Calculated properties

ordered Sr₀.₅Ca₂.₅Zn₂ (space group P4/mmm) | DFT-r2SCAN | abs. cross section per particle volume (small sphere in water, 400–700 nm): 41 μm²/μm³ | abs. cross section per particle volume (small sphere in water, 700–1350 nm): 6.5 μm²/μm³
SrCu4Bi (space group F-43m) | DFT-r2SCAN | abs. cross section per particle volume (small sphere in water, 400–700 nm): 14 μm²/μm³ | abs. cross section per particle volume (small sphere in water, 700–1350 nm): 3.2 μm²/μm³
Au₅Zn₃In (space group P6₃/mcm) | DFT-r2SCAN | abs. cross section per particle volume (small sphere in water, 400–700 nm): 15 μm²/μm³ | abs. cross section per particle volume (small sphere in water, 700–1350 nm): 1.8 μm²/μm³
Ca6MgGa5 (space group Cmmm) | DFT-r2SCAN | abs. cross section per particle volume (small sphere in water, 400–700 nm): 23 μm²/μm³ | abs. cross section per particle volume (small sphere in water, 700–1350 nm): 7.1 μm²/μm³
L12-ordered CuAu₃ | DFT-r2SCAN | abs. cross section per particle volume (small sphere in water, 400–700 nm): 29 μm²/μm³ | abs. cross section per particle volume (small sphere in water, 700–1350 nm): 1.1 μm²/μm³
Ta₂IrPd₆ (space group C2/m) | DFT-r2SCAN | abs. cross section per particle volume (small sphere in water, 400–700 nm): 10 μm²/μm³ | abs. cross section per particle volume (small sphere in water, 700–1350 nm): 3.9 μm²/μm³
BaNiAl₆ (space group P4/mmm) | DFT-r2SCAN | abs. cross section per particle volume (small sphere in water, 400–700 nm): 11 μm²/μm³ | abs. cross section per particle volume (small sphere in water, 700–1350 nm): 6.4 μm²/μm³
Rh₄Zn₂AlSn (space group P4/mmm) | DFT-r2SCAN | abs. cross section per particle volume (small sphere in water, 400–700 nm): 16 μm²/μm³ | abs. cross section per particle volume (small sphere in water, 700–1350 nm): 6.1 μm²/μm³
BaPdCu₅P₂ (space group P4/mmm) | DFT-r2SCAN | abs. cross section per particle volume (small sphere in water, 400–700 nm): 20 μm²/μm³ | abs. cross section per particle volume (small sphere in water, 700–1350 nm): 7.5 μm²/μm³
Y₂MgGa₃ (space group Fmmm) | DFT-r2SCAN | abs. cross section per particle volume (small sphere in water, 400–700 nm): 13 μm²/μm³ | abs. cross section per particle volume (small sphere in water, 700–1350 nm): 5.9 μm²/μm³
TaNiGe (space group Pnma) | DFT-r2SCAN | abs. cross section per particle volume (small sphere in water, 400–700 nm): 12 μm²/μm³ | abs. cross section per particle volume (small sphere in water, 700–1350 nm): 5.3 μm²/μm³
Hf₂As₂TeS (space group Imm2) | DFT-r2SCAN | abs. cross section per particle volume (small sphere in water, 400–700 nm): 11 μm²/μm³ | abs. cross section per particle volume (small sphere in water, 700–1350 nm): 6.2 μm²/μm³
Pd₅AuIn₄ (space group P4/mmm) | DFT-r2SCAN | abs. cross section per particle volume (small sphere in water, 400–700 nm): 29 μm²/μm³ | abs. cross section per particle volume (small sphere in water, 700–1350 nm): 4.2 μm²/μm³
Sc₄Rh₃Pd (space group P4/mmm) | DFT-r2SCAN | abs. cross section per particle volume (small sphere in water, 400–700 nm): 24 μm²/μm³ | abs. cross section per particle volume (small sphere in water, 700–1350 nm): 6.2 μm²/μm³
Mg₂IrSn (space group P6₃/mmc) | DFT-r2SCAN | abs. cross section per particle volume (small sphere in water, 400–700 nm): 20 μm²/μm³ | abs. cross section per particle volume (small sphere in water, 700–1350 nm): 5.6 μm²/μm³
Co₃SnB (space group Pm3̄m) | DFT-r2SCAN | abs. cross section per particle volume (small sphere in water, 400–700 nm): 20 μm²/μm³ | abs. cross section per particle volume (small sphere in water, 700–1350 nm): 5.4 μm²/μm³
Ba₃Sn₈Bi (space group P3m1) | DFT-r2SCAN | abs. cross section per particle volume (small sphere in water, 400–700 nm): 14 μm²/μm³ | abs. cross section per particle volume (small sphere in water, 700–1350 nm): 3.5 μm²/μm³
Zr2AgN (space group Cmcm) | DFT-r2SCAN | abs. cross section per particle volume (small sphere in water, 400–700 nm): 19 μm²/μm³ | abs. cross section per particle volume (small sphere in water, 700–1350 nm): 4.7 μm²/μm³
CaNi2Al9 (space group P6/mmm) | DFT-r2SCAN | abs. cross section per particle volume (small sphere in water, 400–700 nm): 9.2 μm²/μm³ | abs. cross section per particle volume (small sphere in water, 700–1350 nm): 3.9 μm²/μm³
Y₂Au₃Sn₂ (space group R3̄m) | DFT-r2SCAN | abs. cross section per particle volume (small sphere in water, 400–700 nm): 16 μm²/μm³ | abs. cross section per particle volume (small sphere in water, 700–1350 nm): 4.7 μm²/μm³
ScCu2Ga2 (space group P4/nmm) | DFT-r2SCAN | abs. cross section per particle volume (small sphere in water, 400–700 nm): 18 μm²/μm³ | abs. cross section per particle volume (small sphere in water, 700–1350 nm): 5.5 μm²/μm³
SrAg₉Zn₂ (space group I4₁/amd) | DFT-r2SCAN | abs. cross section per particle volume (small sphere in water, 400–700 nm): 26 μm²/μm³ | abs. cross section per particle volume (small sphere in water, 700–1350 nm): 1.4 μm²/μm³
ordered Ta₀.₅Nb₀.₅Ge₂ (space group C2/m) | DFT-r2SCAN | abs. cross section per particle volume (small sphere in water, 400–700 nm): 9.2 μm²/μm³ | abs. cross section per particle volume (small sphere in water, 700–1350 nm): 4.4 μm²/μm³
LuPt (space group Pnma) | DFT-r2SCAN | abs. cross section per particle volume (small sphere in water, 400–700 nm): 17 μm²/μm³ | abs. cross section per particle volume (small sphere in water, 700–1350 nm): 5.7 μm²/μm³